DFT results

Ba-Pd-Ga compound Ba2PdGa2 [#12]
functional: r2SCAN
cell volume V (20 atoms): 586.6 Å³

Ag-Pd-Co-Sn compound Ag4PdCoSn2 [#6]
functional: PBEsol
volume of the conventional unit cell (Z = 1): 133.0 Å³
volume per atom: 16.63 Å³